DFT results

compound  space group  case  functional  calculated E_g (direct) [eV]
CdSnSiO₅  C2/c  -2.4% strain applied along the [001] axis  r²SCAN  3.211